compound & space group & method & electron band mass [m₀] \\
\hline
SrDyAgSe3 & P21/m & r²SCAN+rVV10 & 0.44 \\